First-principles data

With r²SCAN + SOC, we obtain for mobile holes (h⁺) in monoclinic Tl2PbZrSe4 (thallium lead zirconium selenide) (C2/c, no. 15) (remark: The undoped crystal's own electrons and holes change the coefficient by 10 μV/K or more up to 10¹⁸ per cm³ at 900 K, and the second set's often at heavier doping and lower temperature too. Those values hang on the gap, and on giving electrons and holes the same relaxation time. r2SCAN usually makes a gap too narrow. HSE06 gives these bands a gap of 0.82 eV) a (PF/τ)_max (300 K, abs(S) ≥ 100 μV/K) of 2.5 ×10¹⁰ W/(m K² s), a (PF/τ)_max (600 K, abs(S) ≥ 100 μV/K) of 6.6 ×10¹⁰ W/(m K² s) and a (PF/τ)_max (900 K, abs(S) ≥ 100 μV/K) of 15 ×10¹⁰ W/(m K² s).

Calculations on holes in Mg3Sn2O7 (Cmc21) with HSE06 + SOC (remark: The holes are so heavy that they may hop rather than move in bands, which the calculation assumes) yield a max. power factor/τ (T = 600 K) of 19 ×10¹⁰ W/(m K² s) and a max. power factor/τ (T = 900 K) of 18 ×10¹⁰ W/(m K² s).

Calculations on mobile holes (h⁺) in tetragonal SrAgTeF (P4/nmm, no. 129) with HSE06 + SOC yield a (PF/τ)_max (300 K, abs(S) ≥ 100 μV/K) of 5.4 ×10¹⁰ W/(m K² s) and a (PF/τ)_max (600 K, abs(S) ≥ 100 μV/K) of 16 ×10¹⁰ W/(m K² s).

Calculations on n-type conduction in monoclinic Ca2LaSbO6 (P2_1/c, no. 14) with r²SCAN + SOC yield a (PF/τ)_max (300 K, abs(S) ≥ 100 μV/K) of 4.0 ×10¹⁰ W/(m K² s).

Calculations on n-type conduction in tetragonal CdZnGe2As4 (I-4, no. 82) with HSE06 + SOC yield a max. power factor/τ (T = 300 K) of 3.1 ×10¹⁰ W/(m K² s), a max. power factor/τ (T = 600 K) of 11 ×10¹⁰ W/(m K² s) and a max. power factor/τ (T = 900 K) of 25 ×10¹⁰ W/(m K² s).

Calculations on n-type conduction in rock salt cadmium oxide with HSE06 + SOC yield a max. power factor/τ (T = 300 K) of 1.7 ×10¹⁰ W/(m K² s), a max. power factor/τ (T = 600 K) of 4.6 ×10¹⁰ W/(m K² s) and a max. power factor/τ (T = 900 K) of 8.4 ×10¹⁰ W/(m K² s).

Calculations on mobile holes (h⁺) in trigonal Ba3CaGe2O6 (P-3m1, no. 164) with HSE06 + SOC yield a max. power factor/τ (T = 300 K) of 4.1 ×10¹⁰ W/(m K² s), a max. power factor/τ (T = 600 K) of 10 ×10¹⁰ W/(m K² s) and a max. power factor/τ (T = 900 K) of 16 ×10¹⁰ W/(m K² s).

Calculations on electrons in KScO2 (R-3m) with r²SCAN + SOC yield a max. power factor/τ (T = 300 K) of 13 ×10¹⁰ W/(m K² s), a max. power factor/τ (T = 600 K) of 35 ×10¹⁰ W/(m K² s) and a max. power factor/τ (T = 900 K) of 61 ×10¹⁰ W/(m K² s).

Calculations on n-type conduction in trigonal strontium dodecahydro-closo-dodecaborate (SrB12H12) (P31c, no. 159) with r²SCAN + SOC yield a max. power factor/τ (T = 600 K) of 19 ×10¹⁰ W/(m K² s) and a max. power factor/τ (T = 900 K) of 24 ×10¹⁰ W/(m K² s).

Calculations on mobile holes (h⁺) in half-Heusler TiIrAs with r²SCAN + SOC (remark: The undoped crystal's own electrons and holes change the coefficient by 10 μV/K or more up to 10¹⁸ per cm³ at 900 K, and the second set's often at heavier doping and lower temperature too. Those values hang on the gap, and on giving electrons and holes the same relaxation time. r2SCAN usually makes a gap too narrow. HSE06 gives these bands a gap of 1.42 eV) yield a max. power factor/τ (T = 300 K) of 7.9 ×10¹⁰ W/(m K² s), a max. power factor/τ (T = 600 K) of 33 ×10¹⁰ W/(m K² s) and a max. power factor/τ (T = 900 K) of 70 ×10¹⁰ W/(m K² s).

With HSE06 + SOC, we obtain for electrons in Ba2Pd(AsO4)2 (C2/m) a max. power factor/τ (T = 300 K) of 18 ×10¹⁰ W/(m K² s), a max. power factor/τ (T = 600 K) of 25 ×10¹⁰ W/(m K² s) and a max. power factor/τ (T = 900 K) of 30 ×10¹⁰ W/(m K² s).

Calculations on electrons in AlGeTe (R-3m) with r²SCAN + SOC (remark: The undoped crystal's own electrons and holes change the coefficient by 10 μV/K or more up to 10¹⁸ per cm³ at 900 K, and the second set's often at heavier doping and lower temperature too. Those values hang on the gap, and on giving electrons and holes the same relaxation time. r2SCAN usually makes a gap too narrow. HSE06 gives these bands a gap of 1.19 eV) yield a (PF/τ)_max (300 K, abs(S) ≥ 100 μV/K) of 4.3 ×10¹⁰ W/(m K² s) and a (PF/τ)_max (600 K, abs(S) ≥ 100 μV/K) of 32 ×10¹⁰ W/(m K² s).